Calculated properties

Within r2SCAN meta-GGA, La3MgGa3Ge2O14 (P321) is found to have a unit-cell volume of 304.3 Å³, a number of atoms in the cell of 23 and a volume per atom of 13.23 Å³.

Within vdW-DF3-opt1, PbAgSeF (P4/nmm) is found to have a conventional cell volume (Z = 2) of 158.0 Å³.

Within r2SCAN meta-GGA, KHg2-type Al<sub>2</sub>Sr is found to have a unit cell volume of 301.1 Å³ and a number of formula units Z of 4.

Within PET-MAD-S 1.6 (machine-learned potential), In<sub>2</sub>CuAuSb<sub>4</sub> (P3m1) is found to have a conventional cell volume of 201.8 Å³ and a number of atoms in the cell of 8.

Within PET-OMat-S (machine-learned potential), Mg3La3Tl2Ga (P-6) is found to have a conventional cell volume of 250.1 Å³ and a number of formula units Z of 1.

Within HSE06 hybrid DFT, ZrScN<sub>2</sub> (R-3m) is found to have a cell volume (hexagonal axes, Z = 3) of 138.8 Å³ and a volume per atom of 11.57 Å³.

AlGaZnSc (Pmmm) was studied in mBEEF, where its volume of the unit cell (Z = 1) equals 67.81 Å³.

HfMgK<sub>2</sub>Te<sub>4</sub> (P2/m) was studied in r2SCAN+rVV10, where its volume of the unit cell equals 255.5 Å³ and its number of atoms in the cell equals 8.

Al<sub>2</sub>YSc<sub>2</sub>N<sub>5</sub> (R3m) was studied in r2SCAN meta-GGA, where its volume of the unit cell (hexagonal axes) equals 322.9 Å³ and its number of atoms in the cell equals 30.

Within r2SCAN meta-GGA, Mg2SnGeO6 (C2/m) is found to have a volume of the conventional unit cell of 199.8 Å³, a number of formula units Z of 2 and a volume per atom of 9.988 Å³.

Ac3NpN4 (Pmn21) was studied in r2SCAN meta-GGA, where its unit cell volume equals 371.8 Å³ and its number of atoms in the cell equals 16.

AuPt<sub>12</sub>Mn<sub>3</sub> (P4/mmm) was studied in r2SCAN meta-GGA, where its unit cell volume equals 242.6 Å³ and its number of atoms in the cell equals 16.